Simulation summary

r²SCAN run on rhombohedral Zr2Mg3 (space group R-3m), Hf on the Zr site (Hf_Zr), 1 in 14 finished: substitution energy = 0.0 eV
r²SCAN run on orthorhombic CoTiSr4O8 (space group Cmmm), S on the O site (S_O) (next to 1 Co), 1 in 16 finished: substitution energy = 2.4 eV
r²SCAN+SOC run on cubic AuRuNb6 (space group Pm-3), Ag on the Au site (Ag_Au), 1 in 4 finished: substitution energy = 1.5 eV
r²SCAN+D3(BJ)-ATM run on monoclinic ScLiI4 (space group C2/m), Te on the I site (Te_I) (next to 1 Li and 2 Sc), 1 in 24 finished: substitution energy = 1.9 eV
r²SCAN run on hcp Ag (space group P63/mmc), Al substituting for Ag, 1 in 36 (remark: doubtful) finished: substitution energy = -0.4 eV
PET-OMAD-S (machine-learned potential) run on Pt2Al3 (space group P-3m1), Sc substituting for Al (6-fold site), 1 in 18 finished: substitution energy = 0.0 eV
r²SCAN run on orthorhombic ordered Sn0.375Ge0.375Si0.25 (space group Pmm2), Mn on the Si site (Mn_Si) (next to 2 Ge and 2 Sn), 1 in 8 finished: substitution energy = 0.8 eV
HSE06 run on monoclinic AgAs2 (space group P2_1/c), Cu on the Ag site (Cu_Ag), 1 in 8 finished: substitution energy = 0.0 eV
MS0 run on C54 Al2Ru, In on the Ru site (In_Ru), 1 in 8 (remark: doubtful: it includes the strain energy of another functional's geometry) finished: substitution energy = 5.0 eV
MACE-MPA-0 (machine-learned potential) run on A-type Y2O3 (space group P-3m1), Na substituting for Y, 1 in 18 finished: substitution energy = 6.2 eV
r²SCAN run on triclinic Ba2N2At (space group P-1), Ca on the Ba site (Ca_Ba), 1 in 12 (remark: doubtful: it includes the strain energy of another functional's geometry) finished: substitution energy = 0.6 eV
WC run on monoclinic HfAl6MgN8 (space group C2/m), In on the Al site (In_Al) (site 1 of 3), 1 in 12 (remark: doubtful: it includes the strain energy of another functional's geometry) finished: substitution energy = 4.3 eV
HSE06 run on Ca2Ir5B4 (space group Fmmm), Au substituting for Ir (site 3 of 3), 1 in 15 finished: substitution energy = 1.8 eV
PBEsol run on tetragonal LiRbTe (space group P4/nmm), Cs on the Rb site (Cs_Rb), 1 in 16 finished: substitution energy = 0.0 eV
r²SCAN+SOC run on tetragonal Sn2Ru (space group I4/mcm), Ti on the Sn site (Ti_Sn), 1 in 16 (remark: doubtful: it includes the strain energy of another functional's geometry) finished: substitution energy = -0.7 eV
r²SCAN run on tetragonal TiFe4Si3 (space group P4/mmm), Sn on the Si site (Sn_Si) (site 1 of 3), 1 in 12 (remark: doubtful) finished: substitution energy = 3.1 eV
BEEF-vdW run on trigonal Ga5InP3As3 (space group P3m1), Pb on the In site (Pb_In), 1 in 4 (remark: doubtful: it includes the strain energy of another functional's geometry) finished: substitution energy = 1.3 eV
LDA run on triclinic In2Te5 (space group P1), Mn on the In site (Mn_In) (site 2 of 2), 1 in 8 (remark: doubtful: it includes the strain energy of another functional's geometry) finished: substitution energy = 1.2 eV
SevenNet-0 (machine-learned potential) run on orthorhombic AuPtCa2 (space group Amm2), Zr on the Ca site (Zr_Ca) (next to 4 Au and 3 Pt), 1 in 12 finished: substitution energy = 0.3 eV
PBEsol run on monoclinic Al5In2As6Sb (space group Cm), Pb on the Al site (Pb_Al) (site 1 of 5), 1 in 10 finished: substitution energy = 1.6 eV
r²SCAN run on orthorhombic GaIrSc (space group Pnma), Zn on the Ga site (Zn_Ga), 1 in 8 finished: substitution energy = 0.7 eV
r²SCAN-L run on tetragonal Zn11Ca (space group I4_1/amd), Ag on the Zn site (Ag_Zn) (site 1 of 3), 1 in 22 (remark: doubtful: it includes the strain energy of another functional's geometry) finished: substitution energy = -0.2 eV
SevenNet-l3i5 (machine-learned potential) run on orthorhombic TaLaO4 (space group Cmc2_1), Cd on the Ta site (Cd_Ta), 1 in 4 finished: substitution energy = 11.6 eV
r²SCAN run on tetragonal ordered HgS0.5Te0.5 (space group P-4m2), Sb on the Te site (Sb_Te), 1 in 8 finished: substitution energy = 1.0 eV
PBEsol run on rhombohedral MoTi3C3N (space group R3m), B on the C site (B_C) (site 1 of 3), 1 in 12 finished: substitution energy = 0.1 eV
PET-OMat-S (machine-learned potential) run on tetragonal In3AgTi12 (space group P4/mmm), Pb on the In site (Pb_In) (site 2 of 2), 1 in 6 finished: substitution energy = 0.4 eV
PET-MAD-S 1.6 (machine-learned potential) run on monoclinic Sn2Zn2P3Sb (space group C2), Se on the Sb site (Se_Sb), 1 in 4 finished: substitution energy = -0.7 eV
PBEsol run on HfNi4Al3 (space group R-3m), Cd substituting for Al (8-fold site), 1 in 12 finished: substitution energy = 1.4 eV
MACE-MPA-0 (machine-learned potential) run on Pb5SSe4 (space group I4/m), Ge substituting for Pb (next to 2 S and 4 Se), 1 in 15 finished: substitution energy = 0.8 eV
HSE06+D3(BJ) run on trigonal W2Ta2SSe7 (space group P3m1), Bi on the Se site (Bi_Se) (site 3 of 7), 1 in 21 (remark: doubtful: it includes the strain energy of another functional's geometry) finished: substitution energy = 2.7 eV
r²SCAN+SOC run on orthorhombic HgSr2P2 (space group Cmc2_1), Te on the P site (Te_P) (8-fold site), 1 in 12 (remark: doubtful: it includes the strain energy of another functional's geometry) finished: substitution energy = -0.2 eV
r²SCAN+D4 run on tetragonal ordered NaBr0.2I0.8 (space group I4/mmm), Te on the I site (Te_I) (site 2 of 2), 1 in 12 (remark: doubtful: it includes the strain energy of another functional's geometry) finished: substitution energy = 2.7 eV